DFT results

## Sc2TiO5 (space group Cmc21)
r2SCAN results
unit cell volume: 398.7 Å³
number of atoms in the cell: 32

## Ba2La2GeSe3 (space group Pmma)
r2SCAN+rVV10 results
unit cell volume: 520.8 Å³
number of formula units Z: 2

## AlB2-type YSi2
PET-MAD-S 1.6 (machine-learned potential) results
unit cell volume: 57.55 Å³
number of atoms in the cell: 3

## K2Zn2BeO4 (space group P-1)
r2SCAN results
unit cell volume: 231.1 Å³
number of atoms in the cell: 18

## Ta4Au (space group No. 87)
PBEsol results
unit cell volume (Z = 2): 175.2 Å³
volume per atom: 17.52 Å³

## CsCo2Se2 (space group I4/mmm)
r2SCAN results
unit cell volume (10 atoms): 233.6 Å³

## KRbCu2O3 (space group No. 166)
LDA results
unit cell volume (hexagonal axes, Z = 3): 466.8 Å³
volume per atom: 22.23 Å³

## BaAg2SiSe4 (space group I-42m)
HSEsol results
unit cell volume (16 atoms): 406.4 Å³
volume per atom: 25.40 Å³

## SrCuScTe3 (space group No. 63)
HSE06+D3 results
unit cell volume (Z = 4): 622.3 Å³

## orthorhombic CsMgH3
r2SCAN results
unit cell volume: 519.3 Å³
number of atoms in the cell: 30

## pyrochlore-type La2Zr2O7
HSE06 results
unit cell volume (Z = 8): 1254 Å³

## Zn5Sn3Se8 (space group No. 166)
HSE06 results
unit cell volume (hexagonal axes): 1052 Å³
number of formula units Z: 3

## VSi (space group F-43m)
MACE-MPA-0 (machine-learned potential) results
unit cell volume: 179.4 Å³
number of atoms in the cell: 8

## C40 CrSi2
r2SCAN results
unit cell volume: 104.2 Å³
number of atoms in the cell: 9

## Al8P2S9 (space group No. 5)
HSE06 results
unit cell volume: 833.3 Å³
number of formula units Z: 2

## Zr3Ir2AuAl3 (space group No. 189)
r2SCAN results
unit cell volume (Z = 1): 159.4 Å³

## Tm2SnS5 (space group No. 44)
HSE06 results
unit cell volume: 409.6 Å³
number of formula units Z: 2

## InGaAsP3 (space group No. 156)
PET-OMAD-S (machine-learned potential) results
unit cell volume: 134.6 Å³
number of formula units Z: 1
volume per atom: 22.44 Å³

## alpha-Ga2O3
r2SCAN results
unit cell volume (hexagonal axes): 289.2 Å³
number of atoms in the cell: 30

## Ti3MoN2 (space group No. 44)
PET-OMAD-S (machine-learned potential) results
unit cell volume (Z = 2): 144.8 Å³

## HfPbGeSiO8 (space group P-1)
r2SCAN results
unit cell volume (Z = 1): 129.7 Å³
volume per atom: 10.81 Å³

## La7RuPt4 (space group No. 8)
r2SCAN results
unit cell volume (Z = 2): 698.4 Å³

## Hf2Al5 (space group No. 63)
r2SCAN results
unit cell volume: 479.4 Å³
number of formula units Z: 4

## Sc2AgZn (space group No. 123)
r2SCAN results
unit cell volume: 76.67 Å³
number of atoms in the cell: 4